La2GaCoO6 (R-3) was studied in PET-OMat-S (machine-learned potential), where its unit-cell volume (hexagonal axes) equals 350.4 Å³ and its number of formula units Z equals 3.
Within r²SCAN, FeAl6Ge2 (P-62m) is found to have a unit-cell volume (Z = 1) of 142.2 Å³.
RuS2 (Pnnm) was studied in PBE, where its unit-cell volume equals 94.13 Å³ and its number of formula units Z equals 2.
Within PET-OMat-S (machine-learned potential), Sc2Rh4ZnIn (C2/m) is found to have a unit-cell volume (Z = 2) of 256.2 Å³ and a volume per atom of 16.01 Å³.
Within PET-OMat-S (machine-learned potential), NiAl2Cu5 (Pmmm) is found to have a unit-cell volume of 98.46 Å³, a number of formula units Z of 1 and a volume per atom of 12.31 Å³.
Ni (Fm-3m) was studied in EAM (force field), where its unit-cell volume equals 43.61 Å³ and its number of atoms in the cell equals 4.
AgAuSn (I4mm) was studied in AM05, where its unit-cell volume (6 atoms) equals 115.1 Å³.
Au4AgIn (C2/m) was studied in SOGGA, where its unit-cell volume equals 207.0 Å³ and its number of formula units Z equals 2.
Ti2V3C4 (C2/m) was studied in HISS, where its unit-cell volume (18 atoms) equals 178.3 Å³.
Zr4GeC2As (P-6m2) was studied in r2SCAN+SOC, where its unit-cell volume (Z = 1) equals 132.3 Å³.
MgGa2GeN4 (I-42m) was studied in r²SCAN, where its unit-cell volume (16 atoms) equals 185.0 Å³.
Ti4MoNi (P4/mmm) was studied in PBEsol, where its unit-cell volume (6 atoms) equals 89.13 Å³.